First-principles data

r2SCAN+rVV10 predicts that Ca2ZnBiAs (space group P21/m) has an isochoric heat capacity (50 K) of 52.5 J/(mol K), an isochoric heat capacity (100 K) of 91.0 J/(mol K), an isochoric heat capacity (200 K) of 114.0 J/(mol K), an isochoric heat capacity (298 K) of 119.5 J/(mol K), an isochoric heat capacity (600 K) of 123.5 J/(mol K) and an isochoric heat capacity (1000 K) of 124.0 J/(mol K).
PBEsol+DMFT predicts that ZrNbSe<sub>4</sub> (space group I-4m2) has an electronic heat capacity coefficient γ of 6.198 mJ/(mol K²).
r²SCAN gives YCoPd<sub>2</sub>Ga<sub>4</sub> (space group R-3m) an energy above hull of 77 meV/atom, a cohesive energy of 4.12 eV/atom, a states at Fermi level of 0.36 per eV per atom, an unenhanced Sommerfeld coefficient of 6.80 mJ/(mol K²) and a density of 8.10 g/cm³.
PBEsol+DMFT at 600 K predicts that Co<sub>2</sub>VO<sub>6</sub> (space group P-31m) (double counting: following, bands: pbesol, kelvin: 600) (remark: with its metals' d counts shifted unequally) has an electronic heat capacity coefficient by DMFT of 41.4 mJ/(mol K²).
r²SCAN gives CeNiRhSi<sub>2</sub> (space group P4/nmm) an energy above hull of 0.0 meV/atom, a cohesive energy of 5.68 eV/atom, a states at Fermi level of 0.52 per eV per atom, an unenhanced Sommerfeld coefficient of 6.15 mJ/(mol K²) and a density of 7.44 g/cm³.
r2SCAN+rVV10 predicts that non-crystalline Ge–Bi–O (27.3 at.% Ge, 7.3 at.% Bi and 65.5 at.% O) (remark: a learned potential made the glass) has a vibrational entropy at 300 K of 2.56 k_B per atom and a zero-point energy of 73.5 meV/atom.
PBEsol+DMFT gives V4SiSe8 (space group F-43m) an electronic heat capacity coefficient γ of 75.19 mJ/(mol K²).
PBEsol+DMFT gives ZrNbN<sub>2</sub> (space group P4/mmm) an electronic heat capacity coefficient γ of 4.608 mJ/(mol K²).